Calculated properties

| Compound | Space group | Theory | Volume [A^3/atom] |
|---|---|---|---|
| MgSn2Sb2 | Cmc21 | MACE-MPA-0 (machine-learned potential) | 28.9 |